{"compound": "ZnO", "space_group": "F-43m", "system": "Al on Zn's site, in the growth that favours it most", "method": "r2SCAN with HSE06 band edges", "remark": "further charges may be stable", "defect formation energy with E_F halfway between the VBM and CBM [eV]": -1.03}
{"compound": "rhombohedral Gd1 I1 Li2 O6", "space_group": "R-3, rhombohedral", "method": "r2SCAN + spin-orbit coupling", "spin-only saturation magnetization μ₀M_s [T]": 0.69}